Computed values

Crystal & Space group & Method & Result \\
\hline
Mg$_6$MnPt$_5$ & Immm, orthorhombic & r²SCAN & plasma energy 5.38 eV; √⟨v_F²⟩ 8.60 ×10⁵ m/s; ρ$_0$ × λ 15.8 ×10⁻¹⁶ Ω m²; minimum plasma frequency 4.42 eV; maximum Drude plasma frequency 6.35 eV; ρλ along the most favorable axis 12.1 ×10⁻¹⁶ Ω m² \\
Zn$_2$Ga$_5$Al$_4$ & P$\bar{1}$, triclinic & r²SCAN & plasma energy 9.68 eV; √⟨v_F²⟩ 12.9 ×10⁵ m/s; ρ$_0$ × λ 7.20 ×10⁻¹⁶ Ω m²; minimum plasma frequency 9.34 eV; maximum Drude plasma frequency 10.11 eV; ρλ along the most favorable axis 6.90 ×10⁻¹⁶ Ω m² \\
CoZn$_6$ & Cmmm, orthorhombic & r²SCAN & plasma energy 3.73 eV; √⟨v_F²⟩ 5.15 ×10⁵ m/s; ρ$_0$ × λ 20.3 ×10⁻¹⁶ Ω m²; minimum plasma frequency 2.65 eV; maximum Drude plasma frequency 4.51 eV; ρλ along the most favorable axis 14.2 ×10⁻¹⁶ Ω m² \\
La$_3$CuGe$_3$ & Imm2, orthorhombic & r²SCAN & plasma energy 1.81 eV; √⟨v_F²⟩ 2.54 ×10⁵ m/s; ρ$_0$ × λ 43.2 ×10⁻¹⁶ Ω m²; minimum plasma frequency 0.48 eV; maximum Drude plasma frequency 2.83 eV; ρλ along the most favorable axis 19.3 ×10⁻¹⁶ Ω m² \\
MgIn$_5$Se$_8$ & F$\bar{4}$3m, cubic & r²SCAN+rVV10 & plasma energy 2.76 eV; √⟨v_F²⟩ 6.19 ×10⁵ m/s; ρ$_0$ × λ 40.8 ×10⁻¹⁶ Ω m² \\
BaNi$_2$Sb$_2$ & C2/m, monoclinic & r²SCAN & plasma energy 3.62 eV; √⟨v_F²⟩ 4.25 ×10⁵ m/s; ρ$_0$ × λ 16.6 ×10⁻¹⁶ Ω m²; minimum plasma frequency 2.98 eV; maximum Drude plasma frequency 4.10 eV; ρλ along the most favorable axis 13.2 ×10⁻¹⁶ Ω m² \\
GdMgPt & P-62m & r²SCAN & plasma energy 3.13 eV; √⟨v_F²⟩ 3.64 ×10⁵ m/s; ρ$_0$ × λ 20.4 ×10⁻¹⁶ Ω m²; minimum plasma frequency 2.52 eV; maximum Drude plasma frequency 4.10 eV; ρλ along the most favorable axis 12.3 ×10⁻¹⁶ Ω m² \\
Cu2ZnSnTe3Se & Cm & r²SCAN+rVV10 & plasma energy 0.39 eV; √⟨v_F²⟩ 2.77 ×10⁵ m/s; ρ$_0$ × λ 980 ×10⁻¹⁶ Ω m²; minimum plasma frequency 0.35 eV; maximum Drude plasma frequency 0.47 eV; ρλ along the most favorable axis 685 ×10⁻¹⁶ Ω m² \\
TmHg$_3$ & P6$_3$/mmc, hexagonal & r²SCAN & plasma energy 5.56 eV; √⟨v_F²⟩ 8.01 ×10⁵ m/s; ρ$_0$ × λ 13.3 ×10⁻¹⁶ Ω m²; minimum plasma frequency 5.29 eV; maximum Drude plasma frequency 5.70 eV; ρλ along the most favorable axis 12.8 ×10⁻¹⁶ Ω m² \\
BaAg2IrBr8 & P-1 & r²SCAN+rVV10 & plasma energy 1.14 eV; √⟨v_F²⟩ 1.55 ×10⁵ m/s; ρ$_0$ × λ 63.3 ×10⁻¹⁶ Ω m²; minimum plasma frequency 0.63 eV; maximum Drude plasma frequency 1.41 eV; ρλ along the most favorable axis 46.5 ×10⁻¹⁶ Ω m² \\
Pd14ZnAs & Amm2 & r²SCAN & plasma energy 3.09 eV; √⟨v_F²⟩ 2.26 ×10⁵ m/s; ρ$_0$ × λ 13.3 ×10⁻¹⁶ Ω m²; minimum plasma frequency 2.77 eV; maximum Drude plasma frequency 3.31 eV; ρλ along the most favorable axis 12.2 ×10⁻¹⁶ Ω m² \\
SrNi$_{10}$P$_6$ & Cmce, orthorhombic & r²SCAN & plasma energy 1.84 eV; √⟨v_F²⟩ 1.70 ×10⁵ m/s; ρ$_0$ × λ 27.5 ×10⁻¹⁶ Ω m²; minimum plasma frequency 1.51 eV; maximum Drude plasma frequency 2.17 eV; ρλ along the most favorable axis 21.7 ×10⁻¹⁶ Ω m² \\
Ba$_3$Ir$_2$Zn & P2$_1$/c, monoclinic & r²SCAN & plasma energy 1.36 eV; √⟨v_F²⟩ 2.33 ×10⁵ m/s; ρ$_0$ × λ 69.7 ×10⁻¹⁶ Ω m²; minimum plasma frequency 0.95 eV; maximum Drude plasma frequency 1.85 eV; ρλ along the most favorable axis 39.1 ×10⁻¹⁶ Ω m² \\
Ca2NiPtO6 & P21/c & r²SCAN+U & plasma energy 1.16 eV; √⟨v_F²⟩ 1.21 ×10⁵ m/s; ρ$_0$ × λ 49.2 ×10⁻¹⁶ Ω m²; minimum plasma frequency 1.00 eV; maximum Drude plasma frequency 1.29 eV; ρλ along the most favorable axis 40.6 ×10⁻¹⁶ Ω m² \\